Computed values

1. Cs$_{2}$NaMnF$_{6}$ (C2/m, no. 12): r2SCAN+U and HSE06 ν of the strongest IR band 535 1/cm, IR intensity of the most intense mode 455 km/mol, ΣI_IR 1985 km/mol, maximum polar LO phonon wavenumber 592 1/cm